DFT results

trigonal CoNi₄Al₅ in P3m1 by hybrid DFT (HSE06) (remark: another spin order may be lower) -> total magnetic moment 2.68 μB/formula unit
orthorhombic InPuO₄ in Cmmm by r²SCAN+U -> total magnetic moment 0.00 μB/formula unit
trigonal LiCuSi in P3̄m1 by DFT (r2SCAN) -> total magnetic moment 0.00 μB/formula unit
hexagonal Sr₂Cu₂I in P6̄m2 by DFT (r2SCAN) -> total magnetic moment 0.00 μB/formula unit
cubic DyFeO₃ in Pm3̄m by r²SCAN+U (remark: 4f moments left out) -> total magnetic moment 0.00 μB/formula unit
SrV10O15 in Cmce by GAM (remark: doubtful: the cell isn't fully relaxed; other calculations of this phase find no net moment) -> total magnetic moment 22.00 μB/formula unit
tetragonal CdFe₂F₆ in P4₂/mnm by r²SCAN+U -> total magnetic moment 0.00 μB/formula unit
trigonal ZrV₂SSe₅ in P3m1 by DFT (r2SCAN) (remark: another spin order may be lower) -> total magnetic moment 2.14 μB/formula unit
monoclinic GeIrSe in P2₁ by DFT (r2SCAN) -> total magnetic moment 0.00 μB/formula unit
CaF2·6H2O in R-3 by r²SCAN+D3 -> total magnetic moment 0.00 μB/formula unit
tetragonal Sr₂Mn₃As₂O₂ in I4/mmm by DFT (r2SCAN) -> total magnetic moment 0.00 μB/formula unit
rhombohedral Y₆RuO₁₂ in R3̄ by DFT (r2SCAN) -> total magnetic moment 2.00 μB/formula unit
Ta2Ag9Ni in P4/mmm by PBEsol+SOC (remark: doubtful: a missing or small moment may come from starting with too little spin, or none) -> total magnetic moment 0.00 μB/formula unit
monoclinic Bi₂Si₂O₇ in C2/m by r²SCANh -> total magnetic moment 0.00 μB/formula unit
cubic Mg(NO₃)₂ in Pa3̄ by DFT (r2SCAN) -> total magnetic moment 0.00 μB/formula unit
monoclinic Ca₄GdO(BO₃)₃ in Cm by revPBE (remark: in its own antiferromagnetic order) -> total magnetic moment 0.00 μB/formula unit
monoclinic Cu₁₆Si₈PoSe₁₆S₇ in Pm by r²SCANh -> total magnetic moment 0.00 μB/formula unit
monoclinic NaTiO(PO₄) in Cc by r²SCAN+rVV10 -> total magnetic moment 0.00 μB/formula unit
tetragonal UPdAs₂ in P4/nmm by DFT (r2SCAN) (remark: another spin order may be lower) -> total magnetic moment 1.75 μB/formula unit
RbGeCl3 in P21/m by r²SCAN+rVV10 -> total magnetic moment 0.00 μB/formula unit
cubic Cs₂Fe₂O₃ in I2₁3 by PBE+U -> total magnetic moment 0.00 μB/formula unit
tetragonal Zr₅MoZn₄ in P4/mmm by DFT (r2SCAN) -> total magnetic moment 0.00 μB/formula unit
rhombohedral La₂Ga₂Se in R3̄m by DFT (r2SCAN) -> total magnetic moment 0.00 μB/formula unit
orthorhombic TiW₃B₄ in Amm2 by DFT (r2SCAN) -> total magnetic moment 0.00 μB/formula unit
tetragonal Sc₂VAlN in P4/mmm by DFT (LDA) (remark: another spin order may be lower) -> total magnetic moment 0.51 μB/formula unit
Ti2Ni3Al in Cmmm by DFT (r2SCAN) -> total magnetic moment 0.00 μB/formula unit
Zr5MnSb2 in I4/mcm by MS-PBEl (remark: other calculations of this phase find no net moment) -> total magnetic moment 1.54 μB/formula unit
tetragonal NaKNiF₄ in I4mm by DFT (PBEsol) (remark: another spin order may be lower) -> total magnetic moment 2.00 μB/formula unit
Cs2NiFeO4 in C2 by r²SCAN+U -> total magnetic moment 0.00 μB/formula unit
tetragonal NaLi₂PdH₃ in P4/mmm by DFT (r2SCAN) -> total magnetic moment 0.00 μB/formula unit
CoNiIr in P3m1 by r²SCAN-L (remark: another spin order may be lower) -> total magnetic moment 2.89 μB/formula unit
cubic CrRh₃ in Pm3̄m by DFT (PBEsol) (remark: other calculations of this phase find no net moment) -> total magnetic moment 1.12 μB/formula unit